- (10-11)-oriented La$_{5}$Pb$_{3}$ surface (P6$_{3}$/mcm), terminated by La over Pb: r2SCAN shift of the outer La atoms toward the vacuum, relative to the slab midplane -0.28 Å
- alpha-PbO2-type GeO$_{2}$: HSE06 calculated minimum vertical gap between the valence and conduction bands 3.98 eV [measured: GeO2 (rutile, P42/mnm): optical gap = 5.35 eV (direct-allowed transition)]
- BiSbSTeSe (Cm): B1WC calculated bandgap energy 0.70 eV
- AlNbVO$_{6}$ (P4$_{2}$nm): r²SCAN+U average Bader volume per Al atom 3.2 Å3, average Bader volume per Nb atom 8.8 Å3, average Bader volume per V atom 6.9 Å3, average Bader volume per O atom 12.0 Å3
- CsLiUCl$_{6}$ (P312): r²SCAN+U local magnetic moment on U 1.89 μ_B
- AgNb(PO$_{4}$)$_{2}$ (C2/m), conduction-band electrons: r²SCAN with spin–orbit coupling peak relaxation-time-normalized power factor at 300 K 12 ×10¹⁰ W/(m K² s), peak relaxation-time-normalized power factor at 600 K 23 ×10¹⁰ W/(m K² s), peak relaxation-time-normalized power factor at 900 K 29 ×10¹⁰ W/(m K² s)
- KMnNpTe$_{3}$ (P2$_{1}$/m): r²SCAN+rVV10 magnetic moment 0.00 μ_B/atom
- YCrIrO$_{6}$ (P-31c), at 600 K: r²SCAN+U κ$_{ph}$ 3.8 W/m-K, monoisotopic lattice thermal conductivity 3.8 W/m-K, lattice thermal conductivity at a crystallite size of 100 nm 3.0 W/m-K, thermal diffusivity of the lattice 1.2 mm²/s, constant-volume heat capacity 3.18 MJ/(m³ K), heat-capacity-weighted anharmonic phonon linewidth as a percentage of frequency 2.6
- Fr2SnSeS2 (C2/m): r²SCAN+rVV10 principal component of the electric field gradient at the tin site -14.1 ×10²¹ V/m², Sn quadrupolar asymmetry parameter η$_{Q}$ 0.89, principal component of the electric field gradient at the selenium site 39.4 ×10²¹ V/m², Se quadrupolar asymmetry parameter η$_{Q}$ 0.06
- HfAlSi (Cmcm): r2SCAN reflectance dip wavelength 660 nm, reflectivity at the dip 46 %
- TiVS$_{2}$Te$_{2}$ (P-6m2), on the lattice of TiMoS2Te2: HLE17 near-Fermi-level density of states (DOS, window half-width ≈ 0.2 eV) 0.541 states/eV per atom, spin polarisation in the vicinity of the Fermi level 45.01 %, maximum site-projected spin moment 1.901 μ_B
- Sr$_{2}$SnI$_{6}$ (C2/m), +3% biaxial strain in the (001) plane: HSE06+D3(BJ) (remark: without LO-TO splitting) highest Γ-point phonon frequency 145 cm^-1
- Sr$_{8}$CaP$_{6}$ (R-3): r²SCAN+rVV10 elastic constant C$_{15}$ -11.3 GPa
- PuBr3F (P1): r²SCAN+rVV10 hole effective mass along a direction 13° from [10−1] 1.3 m_e, hole effective mass along a direction 12° from [1−11] 6.1 m_e, effective mass of holes at 12° to the ac-plane normal 30 m_e
- BaAgF$_{4}$ (C2/c): r2SCAN magnetic Curie temperature 11 K, magnetic ordering temperature in the mean-field approximation 21 K, Weiss temperature θ$_{W}$ 21 K, energy span of the magnon dispersion 22 meV, spin wave stiffness parameter D$_{sw}$ 16 meV Å², exchange stiffness coefficient 0.07 pJ/m
- Sc$_{3}$S$_{2}$ (R-3m), +4.5% shear strain between [11-20] and [0001]: r2SCAN calculated bandgap energy 0.00 eV
- LiTlCd$_{2}$Te$_{4}$ (I-42m): HSE06 calculated bandgap energy 1.38 eV
- Mg$_{2}$Pd$_{5}$Sb$_{2}$ (P4/mmm): r2SCAN average partial charge on magnesium by Bader partitioning 1.59 e, average partial charge on palladium by Bader partitioning -0.53 e, average partial charge on antimony by Bader partitioning -0.26 e
- Cu$_{3}$Mn$_{2}$F$_{12}$·12H$_{2}$O (P-1): r²SCAN+U elastic constant C$_{11}$ 79.7 GPa, elastic constant C$_{12}$ 31.5 GPa, elastic constant C$_{13}$ 23.7 GPa, elastic constant C$_{22}$ 54.3 GPa, elastic constant C$_{23}$ 22.3 GPa, elastic constant C$_{33}$ 53.7 GPa
- Y$_{2}$ScGaN (P4/mmm), neutral Ga$_\text{N}$ defect, 30-atom cell: HSE06 near-Fermi-level density of states (DOS, window half-width ≈ 0.4 eV) 0.410 states/eV per atom
- ZrTi$_{2}$Ni$_{2}$Pd$_{2}$As$_{4}$ (Pm): r2SCAN Zr 4d partial density of states at the Fermi level per eV per Zr atom 0.20, Ti 3d partial density of states at the Fermi level per eV per Ti atom 0.42, Ni 3d partial density of states at the Fermi level per eV per Ni atom 0.18, Pd 4d partial density of states at the Fermi level per eV per Pd atom 0.070, As 4s partial density of states at the Fermi level per eV per As atom 0.005, As 4p partial density of states at the Fermi level per eV per As atom 0.070
- C$_{6}$H$_{16}$Cu$_{2}$N$_{2}$O$_{12}$ (P-1), at 1 GPa: DD-RSH-CAM calculated bandgap energy 1.41 eV
- AgRhGeS$_{4}$ (Imma): r2SCAN phonon contribution to the Helmholtz free energy (T = 50 K) 43 meV per atom, phonon contribution to the Helmholtz free energy (T = 100 K) 40 meV per atom, phonon contribution to the Helmholtz free energy (T = 200 K) 26 meV per atom, phonon contribution to the Helmholtz free energy (T = 298 K) 3 meV per atom, phonon contribution to the Helmholtz free energy (T = 600 K) -110 meV per atom, phonon contribution to the Helmholtz free energy (T = 1000 K) -318 meV per atom
- KAcCl$_{4}$ (Imma): HSE06 calculated bandgap energy 5.98 eV